Simulation summary

We ran DFT (r2SCAN) on La2AgZn6 in Fm-3m and found that its states at the Fermi level per eV per atom of its element (La 5d) is 2.02, its states at the Fermi level per eV per atom of its element (La 4f) is 0.13, its states at the Fermi level per eV per atom of its element (Ag 4d) is 0.058 and its states at the Fermi level per eV per atom of its element (Zn 3d) is 0.014.
When La4Ag3O4S4 in I-42m is calculated with DFT (r2SCAN), the states at the Fermi level per eV per atom of its element (Ag 4d) is 0.39, the states at the Fermi level per eV per atom of its element (La 5d) is 0.038, the states at the Fermi level per eV per atom of its element (La 4f) is 0.024, the states at the Fermi level per eV per atom of its element (O 2p) is 0.087 and the states at the Fermi level per eV per atom of its element (S 3p) is 0.95.